Computed values

When orthorhombic FeCo5 (space group Cmmm, No. 65) is calculated with r2SCAN+rVV10, the conventional cell volume (Z = 2) is 130.6 Å³. We ran DFT (r2SCAN) on cubic Rh2Zn11 (space group I-43m, No. 217) and found that its conventional cell volume (Z = 4) is 725.9 Å³. We ran PET-OMat-S (machine-learned potential) on trigonal CdZnSeTe (space group P3m1, No. 156) and found that its cell volume (4 atoms) is 118.9 Å³. When trigonal RuCu2Al6 (space group P-3m1, No. 164) is calculated with DFT (r2SCAN), the cell volume V is 144.8 Å³, the number of formula units Z is 1 and the volume per atom is 16.09 Å³. When tetragonal Co2B (space group I4/mcm, No. 140) is calculated with DFT (PBEsol), the unit cell volume (12 atoms) is 100.3 Å³. When orthorhombic RhRu2O6 (space group Cmmm, No. 65) is calculated with DFT (r2SCAN), the unit cell volume (Z = 4) is 375.5 Å³. We ran DFT (PBEsol) on monoclinic Nb4VCr2N7 (space group C2/m, No. 12) (remark: doubtful) and found that its unit cell volume (28 atoms) is 272.3 Å³. When orthorhombic Nb6Mo5Zn (space group Immm, No. 71) is calculated with DFT (r2SCAN), the volume of the conventional unit cell is 398.9 Å³ and the number of atoms in the cell is 24. When triclinic IrTa3Sb12O32 (space group P1, No. 1) is calculated with DFT (r2SCAN), the conventional cell volume is 632.6 Å³ and the number of atoms in the cell is 48. When tetragonal CaPd8 (space group I4/mmm, No. 139) is calculated with DFT (r2SCAN), the unit-cell volume (18 atoms) is 285.3 Å³ and the volume per atom is 15.85 Å³. When ZrNi2Pt (space group Cmcm) is calculated with DFT (r2SCAN), the unit cell volume is 224.8 Å³ and the number of atoms in the cell is 16. When orthorhombic KPO2F2 (space group Pnma, No. 62) is calculated with PBE0, the unit-cell volume is 395.5 Å³ and the number of formula units Z is 4. When Y2Cu6B (space group Fm-3m) is calculated with r2SCAN+rVV10, the conventional cell volume (Z = 4) is 526.8 Å³. We ran r2SCAN+rVV10 on orthorhombic LiInS2 (space group Pna21, No. 33) and found that its conventional cell volume is 360.6 Å³, its number of atoms in the cell is 16 and its volume per atom is 22.54 Å³. We ran DFT (r2SCAN) on monoclinic SrAl (space group C2/m, No. 12) and found that its unit-cell volume (Z = 4) is 297.4 Å³ and its volume per atom is 37.17 Å³. We ran DFT (r2SCAN) on tetragonal LaNbSn (space group P4/nmm, No. 129) and found that its unit cell volume is 160.6 Å³ and its number of formula units Z is 2. When Sr4IrRu (space group P4/mmm) is calculated with hybrid DFT (HSE06), the unit cell volume is 189.7 Å³ and the number of atoms in the cell is 6. We ran SevenNet-l3i5 (machine-learned potential) on tetragonal Zr4AuCu (space group I422, No. 97) and found that its cell volume is 247.1 Å³, its number of atoms in the cell is 12 and its volume per atom is 20.59 Å³. We ran DFT (PBEsol) on Ru6Ge2Si (space group P-6) and found that its volume of the conventional unit cell is 124.6 Å³ and its number of atoms in the cell is 9. When orthorhombic Sr2Cu3O5 (space group Cmmm, No. 65) is calculated with DFT (r2SCAN), the cell volume V is 263.2 Å³ and the number of atoms in the cell is 20. When tetragonal LaPbAlTiO6 (space group I-4m2, No. 119) is calculated with MACE-MPA-0 (machine-learned potential), the volume of the conventional unit cell is 236.0 Å³, the number of atoms in the cell is 20 and the volume per atom is 11.80 Å³. We ran SevenNet-l3i5 (machine-learned potential) on triclinic HfSnGe2O8 (space group P-1, No. 2) and found that its unit cell volume is 134.0 Å³ and its number of formula units Z is 1. We ran r2SCAN+D3(BJ) on trigonal Sn3S5Te (space group P3m1, No. 156) and found that its unit cell volume is 219.7 Å³ and its number of atoms in the cell is 9. We ran optB86b-vdW on V2C (space group Pbcn) and found that its conventional cell volume is 129.4 Å³, its number of formula units Z is 4 and its volume per atom is 10.78 Å³.